Simulation summary

formula, space group, method, result
yttrium copper oxide Y2Cu2O5, "Pna2_1, orthorhombic", r2SCAN and HSE06, elastic modulus c11 222 GPa; elastic modulus c12 76.6 GPa; elastic modulus c13 110 GPa; elastic modulus c22 196 GPa; elastic modulus c23 86.4 GPa; elastic modulus c33 217 GPa
magnesium zinc tungsten oxide MgZn3W4O16, "P2, monoclinic", r2SCAN meta-GGA, elastic modulus c46 -20.4 GPa
cerium phosphide CeP5, "P2_1/m, monoclinic", r2SCAN meta-GGA, elastic modulus c46 -13.6 GPa
magnesium copper germanide MgCuGe, "P4/nmm, tetragonal", r2SCAN meta-GGA, elastic modulus c11 139 GPa; elastic modulus c12 39.2 GPa; elastic modulus c13 62.7 GPa; elastic modulus c33 144 GPa; elastic modulus c44 40.4 GPa; elastic modulus c66 36.9 GPa
ScNiZn11 intermetallic, "C2/m, monoclinic", r2SCAN meta-GGA, elastic modulus c11 149 GPa; elastic modulus c12 76.2 GPa; elastic modulus c13 69.6 GPa; elastic modulus c22 161 GPa; elastic modulus c23 83.4 GPa; elastic modulus c33 169 GPa
K2Co(HPO3)2·2H2O, C2/m, r2SCAN+U, elastic modulus c44 2.9 GPa; elastic modulus c55 12.8 GPa; elastic modulus c66 2.7 GPa; elastic modulus c15 -1.2 GPa; elastic modulus c25 2.1 GPa; elastic modulus c35 -9.3 GPa
ordered InAs0.75P0.25, "Pmm2, orthorhombic", r2SCAN+rVV10, elastic modulus c44 40.1 GPa; elastic modulus c55 40.1 GPa; elastic modulus c66 19.2 GPa
indium tantalum oxide InTa3O9, "P2_1/m, monoclinic", r2SCAN meta-GGA, elastic modulus c44 34.3 GPa; elastic modulus c55 112 GPa; elastic modulus c66 17.1 GPa; elastic modulus c15 -10.8 GPa; elastic modulus c25 -0.8 GPa; elastic modulus c35 -34.7 GPa